Computed values

Hf3BN2 (space group Immm, #71), (001) plane strained biaxially by -2.25%, remaining dimensions unchanged by LDA -> average DOS within approximately ±0.2 eV of the Fermi level 0.245 states/eV per atom
IrTaZr2 (space group P42/mmc, #131) by r²SCAN+rVV10+SOC -> average DOS within approximately ±0.2 eV of the Fermi level 0.869 states/eV per atom
CoFeSi, (010)-oriented film, thickness: approx. 7 Å by LDA -> average DOS within approximately ±0.2 eV of the Fermi level 0.936 states/eV per atom, spin polarization P close to the Fermi level -30.65 %, maximum spin magnetic moment on a single atom 2.349 Bohr magnetons
NbTaCSe2, ultrathin sheet, 180°-twisted bilayer, Se-on-C stacking by LDA -> average DOS within approximately ±0.2 eV of the Fermi level 0.230 states/eV per atom
WNi2 (space group Immm) by LDA -> average DOS within approximately ±0.2 eV of the Fermi level 0.588 states/eV per atom, Fermi-surface average of v_F 4.253 10⁵ m/s
Bi-I, under +2.25% shear between [1-100] and [11-20] by HSE06 (remark: doubtful: the k-mesh, or the interpolation on it, may be too coarse) -> average DOS within approximately ±0.2 eV of the Fermi level 0.050 states/eV per atom
Al2W2Ti (space group P4/mbm, #127) by PBEsol -> average DOS within approximately ±0.2 eV of the Fermi level 0.368 states/eV per atom, shear modulus (VRH average) 118.2 GPa, VRH-averaged elastic modulus E 294.2 GPa, C11 320.1 GPa, C12 116.0 GPa, C13 134.6 GPa
FeIr8 (space group I4/mmm, #139) by PBEsol+SOC -> average DOS within approximately ±0.2 eV of the Fermi level 0.975 states/eV per atom, maximum spin magnetic moment on a single atom 2.229 Bohr magnetons, maximum on-site orbital magnetic moment (absolute value) 0.098 Bohr magnetons
Cu3InSb (space group P-6m2) by PBEsol -> average DOS within approximately ±0.2 eV of the Fermi level 0.399 states/eV per atom
CrTiC2 (space group R3m, #160) by HSE06 -> average DOS within approximately ±0.2 eV of the Fermi level 0.047 states/eV per atom
Cu3Sr (space group R-3m, #166) by v2-sregTM -> average DOS within approximately ±0.2 eV of the Fermi level 0.390 states/eV per atom, Fermi-surface average of v_F 6.332 10⁵ m/s
Al4CuCo3 (space group P4/mmm, #123), uniaxial strain ∥ [100]: +2.4%, transverse dimensions constant by PBEsol -> average DOS within approximately ±0.2 eV of the Fermi level 0.445 states/eV per atom, strain energy per atom 5.679 meV per atom, uniaxial stress (tension positive) 6.076 GPa
C11b PdTi2, under biaxial strain of -0.75% in the (110) plane by HSE06 -> average DOS within approximately ±0.2 eV of the Fermi level 0.455 states/eV per atom, Fermi-surface average of v_F 5.768 10⁵ m/s, strain energy per atom 1.549 meV per atom, half-trace of the in-plane stress tensor (compression negative) -2.038 GPa
Co2NiAl3 (space group C2/m) by rVV10 -> average DOS within approximately ±0.2 eV of the Fermi level 0.461 states/eV per atom
CoMg5 (space group P4/mmm, #123) by r2SCAN -> average DOS within approximately ±0.2 eV of the Fermi level 0.397 states/eV per atom, directionally averaged bare plasma frequency 5.474 eV, intraband plasma frequency ω_p (E ∥ ab) 5.350 eV, unscreened plasma frequency along c 5.713 eV, product of resistivity and electron mean free path, averaged over directions 13.03 10⁻¹⁶ Ω m², ρλ perpendicular to the c-axis 14.14 10⁻¹⁶ Ω m²
SnAl4Ni (space group P4/mmm, #123) by LAK -> average DOS within approximately ±0.2 eV of the Fermi level 0.308 states/eV per atom
KS (space group P63/mmc), started as NiAs type by r2SCAN -> average DOS within approximately ±0.2 eV of the Fermi level 1.166 states/eV per atom, Fermi-surface average of v_F 2.717 10⁵ m/s, structural energy difference relative to the P-62m form 641.6 meV per atom
(101)-oriented PuTe2 surface (space group P4/nmm, #129), 7.8 Å thick by LDA -> average DOS within approximately ±0.2 eV of the Fermi level 2.834 states/eV per atom, spin polarization P close to the Fermi level 99.21 %, maximum spin magnetic moment on a single atom 5.001 Bohr magnetons
AuPd6Pt (space group Fm-3m, #225) by r2SCAN -> average DOS within approximately ±0.2 eV of the Fermi level 1.553 states/eV per atom
Al2Ni4ZrY (space group P-6m2, #187), same cell size and shape as ScZrNi4Al2 by HSE06 -> average DOS within approximately ±0.2 eV of the Fermi level 0.572 states/eV per atom
AlCu2Ta (space group P4/mmm, #123) by r²SCAN+rVV10 (remark: doubtful) -> average DOS within approximately ±0.2 eV of the Fermi level 0.430 states/eV per atom, Fermi-surface average of v_F 6.558 10⁵ m/s
ZrAl2Si (space group I-4m2) by OFR2 -> average DOS within approximately ±0.2 eV of the Fermi level 0.224 states/eV per atom, Fermi-surface average of v_F 4.036 10⁵ m/s
Ti3Ag2Ga (space group P4/mmm) by r²SCAN+SOC -> average DOS within approximately ±0.2 eV of the Fermi level 1.027 states/eV per atom
NiMnYGe2 (space group I-4m2, #119) by LDA -> average DOS within approximately ±0.2 eV of the Fermi level 1.019 states/eV per atom, spin polarization P close to the Fermi level -7.04 %, maximum spin magnetic moment on a single atom 2.006 Bohr magnetons
InGaBAlSb4 (space group Pm, #6) by LAK -> average DOS within approximately ±0.2 eV of the Fermi level 0.025 states/eV per atom
AlRhIrMg (space group F-43m, #216) by r2SCAN -> average DOS within approximately ±0.2 eV of the Fermi level 0.242 states/eV per atom, Fermi-surface average of v_F 10.13 10⁵ m/s
AgCu2In5 (space group Cm), -0.8% biaxial strain in the (001) plane by r²SCAN+SOC (remark: doubtful: the k-mesh, or the interpolation on it, may be too coarse) -> average DOS within approximately ±0.2 eV of the Fermi level 0.315 states/eV per atom
Pb3NiSr (space group I4mm, #107), same cell size and shape as SrNiGe3 by WC -> average DOS within approximately ±0.2 eV of the Fermi level 0.236 states/eV per atom
FeV2 (space group P-3m1, #164) by PBEsol -> average DOS within approximately ±0.2 eV of the Fermi level 0.594 states/eV per atom, shear modulus (VRH average) 104.3 GPa, VRH-averaged elastic modulus E 273.7 GPa, C11 373.1 GPa, C12 164.5 GPa, C13 190.3 GPa
Fe3Cd2Si (space group R-3m, #166), under biaxial strain of +2.4% in the (0001) plane by r²SCAN+SOC -> average DOS within approximately ±0.2 eV of the Fermi level 0.487 states/eV per atom, maximum spin magnetic moment on a single atom 2.664 Bohr magnetons, maximum on-site orbital magnetic moment (absolute value) 0.053 Bohr magnetons
NiPtFe3Mn (space group Pmm2, #25), pressure: 5 GPa by HSE06 -> average DOS within approximately ±0.2 eV of the Fermi level 0.280 states/eV per atom, spin polarization P close to the Fermi level -29.92 %, maximum spin magnetic moment on a single atom 3.672 Bohr magnetons
Al4CuIr5 (space group P4/mmm, #123), same cell size and shape as Ni5CuAl4 by HSEsol -> average DOS within approximately ±0.2 eV of the Fermi level 0.151 states/eV per atom